HfTi2NbN4 (P-6m2)
functional: PBEsol
lowest optical phonon frequency at Γ (imaginary shown as negative): 96.00 cm⁻¹
phonon resistivity ρ_ph perpendicular to c at T = 300 K: 84.92 μΩ-cm
c-axis resistivity due to electron-phonon scattering at 300 K: 15.51 μΩ-cm
λ_ep: 0.535
electron mean free path at 300 K: 3.952 nm

hexagonal GaN
functional: PBEsol
computed lowest direct bandgap: 1.901 eV
lab value: band gap 3.36 eV (hexagonal, 300 K)

Br3CrK (Pnma, no. 62)
functional: r2SCAN
net magnetization: 0.8 μB/atom

BeHfNi (Pnma, no. 62)
functional: PBEsol
formation enthalpy: -0.4 eV per atom

BaGaSi (P-6m2, no. 187)
functional: r2SCAN
integrated solar absorptance A_sol of an optically flat surface: 59 %
localised surface plasmon Q factor (−ε_1/ε_2) for 555 nm light: 0.00
555 nm reflectivity: 38 %
visible light transmittance of a film 10 nm thick: 30 %
variation of reflectance R with polarisation at 555 nm: 19 points

ScGaAl2N4 (P4mm)
functional: PET-MAD-S 1.6 (machine-learned potential)
formation enthalpy: -1.3 eV per atom

As4Ba2CoMn3 (C2/c, no. 15)
functional: r2SCAN
D_calc: 5.82 g/cc
E_hull (compound itself excluded from the hull): 39 meV per atom
cohesive energy: 3.86 eV per atom
DOS(E_F): 0.05 per eV per atom

LiN3 (R-3m, no. 166)
functional: SevenNet-l3i5+D3(BJ) (machine-learned potential)
cell volume per atom: 11 Å³ per atom